Calculated properties

orthorhombic CePdSn (Pnma, No. 62); HSE06 hybrid DFT; calculated Eg: 0.00 eV